Simulation summary

ZnCeSbO (P4/nmm, tetragonal), 300 K by DFT-r2SCAN -> median free path of the heat carriers 11 nm, median vg (heat carriers) 2.0 km s⁻¹, median τph (heat carriers) 6.2 ps